With PBEsol+D3, we obtain for cubic KRbNaInF6 [F-43m, no. 216] a unit cell volume of 627.1 Å³ and a number of atoms in the cell of 40.
Calculations on orthorhombic TiSn2GeO8 [Cmm2, no. 35] with r²SCAN yield a unit cell volume of 264.1 Å³, a number of atoms in the cell of 24 and a volume per atom of 11.00 Å³.
With r²SCAN, we obtain for rhombohedral NiTi4V7O28 [R3, no. 146] a unit cell volume (hexagonal axes, 120 atoms) of 1900 Å³.
Calculations on hexagonal SrRh3Cu2 [P6/mmm, no. 191] with r²SCAN yield a unit cell volume (6 atoms) of 99.96 Å³.
Calculations on orthorhombic V2CuZn [Pmma, no. 51] with r²SCAN yield a unit-cell volume of 102.9 Å³ and a number of formula units Z of 2.
Calculations on cubic TiIrBe2 [Fm-3m, no. 225] with LDA yield a unit-cell volume of 173.9 Å³ and a number of atoms in the cell of 16.
Calculations on KAl6 [Pm-3m] with HSE06 yield a unit cell volume (Z = 1) of 243.3 Å³.
With r²SCAN, we obtain for Ti2Te [P63/mmc] a unit cell volume of 121.1 Å³ and a number of formula units Z of 2.
Calculations on AgI-IV with r2SCAN+rVV10 yield a unit cell volume (4 atoms) of 124.3 Å³.
Calculations on monoclinic Pb2Se3S [Pm, no. 6] with PBEsol yield a unit cell volume (6 atoms) of 174.1 Å³.
With r²SCAN, we obtain for monoclinic Na3NpZr2N6 [C2/m, no. 12] a unit cell volume (Z = 2) of 320.9 Å³ and a volume per atom of 13.37 Å³.
With r²SCAN, we obtain for tetragonal MgInAlS4 [I-4, no. 82] a unit cell volume of 337.0 Å³ and a number of atoms in the cell of 14.
With HSE06, we obtain for monoclinic Cs2RbIr3S6 [Cm, no. 8] a unit cell volume of 526.0 Å³, a number of atoms in the cell of 24 and a volume per atom of 21.92 Å³.
With HSE06, we obtain for orthorhombic CaZnGa2Al [F222, no. 22] a unit cell volume (20 atoms) of 390.7 Å³.
Calculations on Ge2OF2 [P-1] with r2SCAN+rVV10 yield a unit cell volume (10 atoms) of 158.4 Å³.
With r²SCAN, we obtain for tetragonal Ti3GaAl2 [P4/mmm, no. 123] a unit cell volume of 95.16 Å³ and a number of formula units Z of 1.
Calculations on β-Nb2N with HSE06 yield a volume of the conventional unit cell of 119.0 Å³, a number of atoms in the cell of 9 and a volume per atom of 13.23 Å³.
With SevenNet-l3i5 (machine-learned potential), we obtain for tetragonal Ti4CoCu8Al3 [P4/mmm, no. 123] a unit-cell volume of 218.7 Å³ and a number of formula units Z of 1.
Calculations on CaZn2Sb2 [P-3m1] with PET-MAD-S 1.6 (machine-learned potential) yield a unit cell volume of 127.2 Å³ and a number of formula units Z of 1.
With r2SCAN+SOC, we obtain for LiAuSe [P63/mmc] a unit cell volume of 121.2 Å³ and a number of atoms in the cell of 6.
With r²SCAN, we obtain for tetragonal LaPtP [I41md, no. 109] a unit cell volume of 254.6 Å³, a number of formula units Z of 4 and a volume per atom of 21.22 Å³.
Calculations on pyrochlore Y2Ti2O7 with r²SCAN yield a unit cell volume of 1029 Å³, a number of formula units Z of 8 and a volume per atom of 11.69 Å³.
With r2SCAN+rVV10, we obtain for RbMn2SbS [I4mm] a unit cell volume (10 atoms) of 256.0 Å³.
Calculations on hexagonal perovskite-related Ba7Nb4MoO20 with HSE06 yield a conventional cell volume of 493.1 Å³, a number of atoms in the cell of 32 and a volume per atom of 15.41 Å³.